First-principles data

Task: estimate the r2SCAN with HSE06 band edges result for a V_{Sb} center in wurtzite-derived Mg2SbN3 (equilibrated with the crystal's decomposition phases).
Answer: formation energy E_f of the defect with charge +3 for a Fermi level at the top of the valence band 0.47 eV, formation energy E_f of the defect with charge +2 for a Fermi level at the top of the valence band 0.83 eV, formation energy E_f of the defect with charge +1 for a Fermi level at the top of the valence band 1.66 eV, formation energy E_f of the defect with charge 0 for a Fermi level at the top of the valence band 4.17 eV and formation energy E_f of the defect with charge -1 for a Fermi level at the top of the valence band 6.17 eV

Task: estimate the r2SCAN with HSE06 band edges result for an O_{i} center in Na2BeB2O5 in C2/c (growth conditions giving the lowest defect formation energy).
Answer: formation energy E_f of the defect with charge +1 for a Fermi level at the top of the valence band 2.17 eV, formation energy E_f of the defect with charge 0 for a Fermi level at the top of the valence band 2.55 eV, formation energy E_f of the defect with charge -1 for a Fermi level at the top of the valence band 5.54 eV and formation energy E_f of the defect with charge -2 for a Fermi level at the top of the valence band 8.97 eV

Q: What does r2SCAN+rVV10 with HSE06 band edges give for germanium-site samarium in MgGeTe$_2$ in R-3m, No. 166 (in the growth that favours it most)?
A: The formation energy E_f of the defect with charge +1 for a Fermi level at the top of the valence band is -0.22 eV and the formation energy E_f of the defect with charge 0 for a Fermi level at the top of the valence band is 0.41 eV.

Q: What does r2SCAN with HSE06 band edges give for Mg on Li's site in LiNb3O8 in Cmcm (in the growth that favours it most) (remark: further charges may be stable)?
A: The formation energy E_f of the defect with charge +1 for a Fermi level at the top of the valence band is -2.71 eV.